First-principles data

compound  space group  method  result
InGa6P5As2  R3m, no. 160  r²SCAN  cell volume (hexagonal axes, 42 atoms) 911.1 Å³; volume per atom 21.69 Å³
NiSi  P4/mmm, no. 123  PET-OMat-S (machine-learned potential)  unit cell volume 22.48 Å³; number of formula units Z 1
Pd3Ag2  R-3m, no. 166  r²SCAN  cell volume (hexagonal axes) 236.5 Å³; number of atoms in the cell 15; volume per atom 15.77 Å³
TmSb  Fm-3m, no. 225  r²SCAN  conventional cell volume (Z = 4) 228.2 Å³
ordered Cd0.75Zn0.25Se  P3m1, no. 156  PET-OMat-S (machine-learned potential)  unit cell volume (8 atoms) 226.5 Å³; volume per atom 28.31 Å³
Na4CrSO8  Amm2  PET-MAD-S 1.6 (machine-learned potential)  unit cell volume 360.8 Å³; number of formula units Z 2
Cu3Ni  P63/mmc, no. 194  GGA-PBEsol  unit cell volume (8 atoms) 88.57 Å³
CoSeS  P213  r²SCAN  unit cell volume 186.0 Å³; number of formula units Z 4